Simulation summary

Compound	Symmetry	Method	Result
VW2Se4Te2	P3m1	rVV10	volume of the conventional unit cell (Z = 1) 211.1 Å³
FeCa4O5	R-3m	r2SCAN+U+rVV10	unit-cell volume (hexagonal axes) 768.0 Å³; number of atoms in the cell 60
InPt2Ba	P63/mmc	PBEsol	cell volume (Z = 2) 201.6 Å³
AlGa5N4Sb2	P3m1	PET-OMAD-S (machine-learned potential)	conventional cell volume 188.9 Å³; number of atoms in the cell 12
hexagonal tungsten mononitride	P-6m2	PBEsol	unit-cell volume (Z = 1) 20.20 Å³; volume per atom 10.10 Å³
MoV2	Fd-3m	PET-OMAD-S (machine-learned potential)	unit-cell volume 330.6 Å³; number of formula units Z 8
Bi2LiKO6	P-31m	HSE06+D3	cell volume 158.7 Å³; number of formula units Z 1; volume per atom 15.87 Å³
KBa2Au2Bi	P-3m1	r2SCAN+rVV10	volume of the conventional unit cell 198.7 Å³; number of formula units Z 1
Ac3WO6Cl3	P63/m	r2SCAN	unit-cell volume (Z = 2) 454.2 Å³; volume per atom 17.47 Å³
Pt2SnHfS8	P2/m	rev-vdW-DF2	unit cell volume (12 atoms) 247.6 Å³
SnHfSrBaO6	P4/nmm	SevenNet-0 (machine-learned potential)	cell volume (Z = 2) 288.2 Å³; volume per atom 14.41 Å³
Mo2WTa	P2/m	SevenNet-l3i5 (machine-learned potential)	unit cell volume 65.82 Å³; number of atoms in the cell 4
tetragonal Ruddlesden-Popper Sr3Hf2O7	I4/mmm	MACE-MPA-0+D3(BJ) (machine-learned potential)	conventional cell volume (24 atoms) 352.9 Å³
white tin (tin)	-	WC	unit-cell volume (4 atoms) 110.1 Å³; volume per atom 27.53 Å³
C40 tantalum disilicide	-	PBEsol	conventional cell volume (Z = 3) 128.6 Å³; volume per atom 14.29 Å³
ZnPt2Sc	P63/mmc	r2SCAN	volume of the conventional unit cell (Z = 2) 135.7 Å³
Sn2Pd4Si3	Amm2	r2SCAN	volume of the unit cell (Z = 2) 353.3 Å³
SnPd2Li	Fm-3m	PBEsol	volume of the conventional unit cell (Z = 4) 244.6 Å³
cubic perovskite barium zirconate	-	PBE	cell volume V 76.00 Å³; number of atoms in the cell 5
Fe3CaO5	Cmcm	r2SCAN	cell volume V (36 atoms) 378.0 Å³
In2PI	P-6m2	rev-vdW-DF2	unit cell volume (8 atoms) 295.7 Å³
Zn2SnCdTe4	I-4	r2SCAN	cell volume (Z = 2) 545.0 Å³; volume per atom 34.06 Å³
BiCoS3	C2/m	LDA	volume of the conventional unit cell 410.1 Å³; number of formula units Z 4
GaCo2Fe	Cmmm	SevenNet-0 (machine-learned potential)	cell volume (Z = 4) 188.6 Å³